First-principles data

| Compound | Symmetry | Method | Result |
|---|---|---|---|
| Al3InGe4O14 | R-3m, #166 | r2SCAN | cell volume V (hexagonal axes, 66 atoms) 631.1 Å³; volume per atom 9.562 Å³ |
| ZrTaN | P4/nmm, #129 | r2SCAN | unit cell volume 170.5 Å³; number of atoms in the cell 12; volume per atom 14.21 Å³ |
| AuCuInGaTe4 | I-4, #82 | PET-OMat-S (machine-learned potential) | unit-cell volume (16 atoms) 498.9 Å³; volume per atom 31.18 Å³ |
| LaAu3GeAl | P2/m, #10 | PET-OMat-S (machine-learned potential) | unit-cell volume (Z = 1) 123.8 Å³ |
| Li2SiO3 | Cmc21 | PET-MAD-S 1.6+D3(BJ) (machine-learned potential) | cell volume V 228.6 Å³; number of formula units Z 4 |
| MgB4 | Pnma, #62 | r²SCAN+D3 | unit cell volume 175.4 Å³; number of formula units Z 4 |
| Tl2NiCl5 | I4mm, #107 | PBEsol | unit cell volume 425.4 Å³; number of atoms in the cell 16 |
| In3N2As | P3m1 | SevenNet-l3i5 (machine-learned potential) | volume of the conventional unit cell 118.2 Å³; number of atoms in the cell 6 |
| Rb4V2O7 | C2/m, #12 | PBE+U | unit cell volume (26 atoms) 533.3 Å³ |
| IrIn4 | Im-3m | PET-OMat-S (machine-learned potential) | cell volume 250.7 Å³; number of formula units Z 2; volume per atom 25.07 Å³ |
| L12 HfRh3 | - | r2SCAN | unit-cell volume 60.04 Å³; number of formula units Z 1 |
| Hf3TiCN3 | Immm, #71 | r2SCAN | cell volume 181.7 Å³; number of formula units Z 2 |